DFT results

- LaPdGa6 (P4/mmm), 3d core orbital of lanthanum, reference: fcc lanthanum, in space group 225: DFT-r2SCAN core-level binding energy shift 0.02 eV, initial-state contribution to the core-level shift 0.12 eV, core-level shift due to final-state effects -0.11 eV